crystal & symmetry & system & method & remark & result \\
\hline
AlCsH$_{5}$As$_{3}$O$_{12}$ & Cc & - & r2SCAN & - & magnitude of e²qQ/h at the Al site 2.65 MHz; highest NQR transition frequency for Al 0.721 MHz \\
NiDyC$_{2}$ & Amm2 & - & r2SCAN & - & Dy 5d electron count per atom (filled states) 2.0; Dy 5d-band center vs. E$_{F}$ (occupied states) -4.18 eV; Ni 3d electron count per atom (filled states) 8.7; Ni 3d-band center vs. E$_{F}$ (occupied states) -2.92 eV; C 2p electron count per atom (filled states) 3.3; C 2p-band center vs. E$_{F}$ (occupied states) -5.68 eV \\
RuTiP & P$\bar{6}$2m & neutral vacancy on the Ti sublattice, μ_Ti at the Ti-rich limit & r2SCAN & - & ΔE$_{f}$ 2.46 eV \\
4H-SiC & - & B dopant on a C site paired with a B dopant on a Si site & r2SCAN & - & lowest energy found relative to the nearest-neighbour configuration for defects 3.61 Å apart in charge state -2 -0.10 eV \\
Mo$_{4}$Ta$_{5}$ & P$\bar{3}$m1 & - & r2SCAN & - & volume 16.8 Å3/atom \\
glassy 42.9Ga$_{2}$O$_{3}$-57.1SnO$_{2}$ (mol%) & - & - & r2SCAN with HSE06's shift & a learned potential made the glass & index of refraction (n) for 633 nm light 1.988 \\
NbMg$_{2}$LaN$_{4}$ & Pmn2$_{1}$ & La antisite on the Mg site, Δμ at the growth limit of lowest defect ΔH$_{f}$ & r2SCAN with HSE06 band edges & further charges may be stable & formation energy at the VBM for charge state +1 -1.60 eV \\
Na$_{2}$SiN$_{2}$ & C2/m & same cell size and shape as Na$_{2}$CN$_{2}$ & r2SCAN & - & lowest optical phonon frequency at Γ (imaginary shown as negative) 55.02 cm-1; ⟨ε$_{∞}$⟩ 4.384; zero-frequency electronic refractive index (directional average) 2.094 \\